ScCd$_{3}$InO$_{6}$ in R3m, Pb substitutional on In (PbIn), 1 out of 4 by SevenNet-l3i5+D3(BJ) (machine-learned potential) → substitution energy 1.55 eV